Simulation summary

Ta₃NbCr₈ [P4̄m2, #115] was studied in hybrid DFT (HSE06), where its electronic density of states near the Fermi level (within about 0.4 eV) equals 0.626 states/eV per atom.